DFT results

orthorhombic BaGeSe3 [Cmce] | G₀W₀@HSE06 | minimum direct G0W0 band gap (HSE06 starting point) 2.48 eV | minimum direct gap minus fundamental gap (G0W0 on HSE06) 0.20 eV